PbCuScSe₃ (Cmcm, No. 63) by r²SCAN + SOC -> spin splitting of the valence band 0.00 meV, k-linear spin-splitting coefficient of the valence band 0.00 eV Å, conduction band spin-splitting energy 0.00 meV, SOC-induced spin-splitting parameter α (conduction band) 0.00 eV Å
WMo2S6 (P-6m2) by r²SCAN and r²SCAN+rVV10 -> largest electro-optic tensor element rij 0.09 pm/V, maximum electro-optic figure of merit n³r 4.40 pm/V, largest n³r divided by the dielectric constant along the field 0.33 pm/V
Sr2AuN (Cmcm) by DFT-r2SCAN -> elastic constant C44 24.6 GPa, elastic constant C55 22.2 GPa, elastic constant C66 18.1 GPa
La₃Ni₂Ag₄ (C2/m, No. 12) by DFT-r2SCAN -> width of the hyperbolic frequency range 0.00 eV, avg. Im ε_inter for λ from 800 to 2500 nm 37